Calculated properties

We ran r2SCAN, harmonic, at constant volume on LiBa2Mg2Ga5N8 [P2/m] and found that its harmonic heat capacity at 298 K by r2SCAN is 346 J/(mol K). When GeSe (Pnma) is measured, the heat capacity is 11.949 cal/(mol K) (298 K). We ran r2SCAN+rVV10, harmonic, at constant volume on alpha-GeSe [Pnma] and found that its harmonic heat capacity at 298 K by r2SCAN is 47.8 J/(mol K). When Y<sub>6</sub>AlSi<sub>2</sub> [Immm] is calculated with r2SCAN, harmonic, at constant volume, the harmonic heat capacity at 298 K by r2SCAN is 211.5 J/(mol K). We ran r2SCAN, harmonic, at constant volume on NaPbF<sub>3</sub> [R3c] and found that its harmonic heat capacity at 298 K by r2SCAN is 114.5 J/(mol K). When CaTbScO<sub>4</sub> [Pnma] is calculated with r2SCAN, harmonic, at constant volume, the harmonic heat capacity at 298 K by r2SCAN is 140.0 J/(mol K). When hexagonal perovskite Ba<sub>5</sub>Nb<sub>4</sub>O<sub>15</sub> is calculated with r2SCAN, harmonic, at constant volume, the harmonic heat capacity at 298 K by r2SCAN is 485 J/(mol K). We ran r2SCAN, harmonic, at constant volume on NbTcSi [P-62m] and found that its harmonic heat capacity at 298 K by r2SCAN is 65.7 J/(mol K). We ran r2SCAN, harmonic, at constant volume on BiMg<sub>2</sub>O<sub>4</sub> [Fd-3m] and found that its harmonic heat capacity at 298 K by r2SCAN is 139.3 J/(mol K). Measurements on TiC (Fm-3m) find a heat capacity of 33.81 J/(mol K) (298 K). We ran r2SCAN, harmonic, at constant volume on TiC [P63/mmc] and found that its harmonic heat capacity at 298 K by r2SCAN is 35.6 J/(mol K). When CrTiN<sub>2</sub> [R-3m] is calculated with r2SCAN, harmonic, at constant volume, the harmonic heat capacity at 298 K by r2SCAN is 73.2 J/(mol K). We ran r2SCAN, harmonic, at constant volume on Ca<sub>3</sub>BN<sub>3</sub> [P4/mmm] and found that its harmonic heat capacity at 298 K by r2SCAN is 132.3 J/(mol K). When HgRh<sub>2</sub>S<sub>4</sub> [Fd-3m] is calculated with r2SCAN, harmonic, at constant volume, the harmonic heat capacity at 298 K by r2SCAN is 153.3 J/(mol K).